Calculated properties

- monoclinic Mg₂Ga₅ in #12: r²SCAN absorptive part of the interband relative permittivity at 3 eV 7.7, absorptive part of the interband relative permittivity at 5 eV 1.5
- orthorhombic Pd₆PtGa₂ in #69: r²SCAN absorptive part of the interband relative permittivity at 3 eV 9.6, absorptive part of the interband relative permittivity at 5 eV 5.8
- orthorhombic Y₆Mg₅Au in #65: r²SCAN absorptive part of the interband relative permittivity at 3 eV 9.1, absorptive part of the interband relative permittivity at 5 eV 5.3
- hexagonal CaAuAl in #189: r²SCAN absorptive part of the interband relative permittivity at 3 eV 7.3, absorptive part of the interband relative permittivity at 5 eV 4.9
- tetragonal ordered Mg₂In₀.₅Ga₂.₅ in #123: r²SCAN absorptive part of the interband relative permittivity at 0.5 eV 129, absorptive part of the interband relative permittivity at 0.75 eV 66, absorptive part of the interband relative permittivity at 1 eV 42, absorptive part of the interband relative permittivity at 1.25 eV 27, absorptive part of the interband relative permittivity at 1.5 eV 26, absorptive part of the interband relative permittivity at 2 eV 20
- cubic CuNi₂Se₄ in #227: r²SCAN absorptive part of the interband relative permittivity at 3 eV 9.0, absorptive part of the interband relative permittivity at 5 eV 3.6
- Ir2Zn2Ga in P4/mbm: r²SCAN absorptive part of the interband relative permittivity at 3 eV 12, absorptive part of the interband relative permittivity at 5 eV 9.1
- ScMg2In4 in Cmmm: r²SCAN absorptive part of the interband relative permittivity at 0.5 eV 72, absorptive part of the interband relative permittivity at 0.75 eV 54, absorptive part of the interband relative permittivity at 1 eV 48, absorptive part of the interband relative permittivity at 1.25 eV 43, absorptive part of the interband relative permittivity at 1.5 eV 34, absorptive part of the interband relative permittivity at 2 eV 21
- tetragonal KAuSn₃ in #107: r²SCAN absorptive part of the interband relative permittivity at 0.5 eV 49, absorptive part of the interband relative permittivity at 0.75 eV 38, absorptive part of the interband relative permittivity at 1 eV 23, absorptive part of the interband relative permittivity at 1.25 eV 17, absorptive part of the interband relative permittivity at 1.5 eV 13, absorptive part of the interband relative permittivity at 2 eV 12
- monoclinic Ba₂CuGa₂ in #12: r²SCAN absorptive part of the interband relative permittivity at 3 eV 12, absorptive part of the interband relative permittivity at 5 eV 4.7
- orthorhombic BaPt₂Zn₃ in #63: r²SCAN absorptive part of the interband relative permittivity at 0.5 eV 65, absorptive part of the interband relative permittivity at 0.75 eV 64, absorptive part of the interband relative permittivity at 1 eV 34, absorptive part of the interband relative permittivity at 1.25 eV 25, absorptive part of the interband relative permittivity at 1.5 eV 22, absorptive part of the interband relative permittivity at 2 eV 17
- SrAgAl3 in I4mm: r²SCAN absorptive part of the interband relative permittivity at 0.5 eV 26, absorptive part of the interband relative permittivity at 0.75 eV 18, absorptive part of the interband relative permittivity at 1 eV 19, absorptive part of the interband relative permittivity at 1.25 eV 25, absorptive part of the interband relative permittivity at 1.5 eV 20, absorptive part of the interband relative permittivity at 2 eV 21
- La3Rh2Cu2Si4 in Immm: r²SCAN absorptive part of the interband relative permittivity at 3 eV 11, absorptive part of the interband relative permittivity at 5 eV 8.3
- Ca2Ir4Ge3As in P-4m2: r²SCAN absorptive part of the interband relative permittivity at 3 eV 9.2, absorptive part of the interband relative permittivity at 5 eV 6.0
- cubic Zr₆PtGa in #200: r²SCAN absorptive part of the interband relative permittivity at 0.5 eV 76, absorptive part of the interband relative permittivity at 0.75 eV 59, absorptive part of the interband relative permittivity at 1 eV 48, absorptive part of the interband relative permittivity at 1.25 eV 42, absorptive part of the interband relative permittivity at 1.5 eV 41, absorptive part of the interband relative permittivity at 2 eV 31
- monoclinic ZrTiCo in #11: r²SCAN absorptive part of the interband relative permittivity at 0.5 eV 87, absorptive part of the interband relative permittivity at 0.75 eV 66, absorptive part of the interband relative permittivity at 1 eV 41, absorptive part of the interband relative permittivity at 1.25 eV 31, absorptive part of the interband relative permittivity at 1.5 eV 31, absorptive part of the interband relative permittivity at 2 eV 22